Simulation summary

Q: What does r2SCAN meta-GGA give for AsHf₃Si₄Te in Pmmn?
A: The share of the equilibrium shape on its main form of face is 90 %.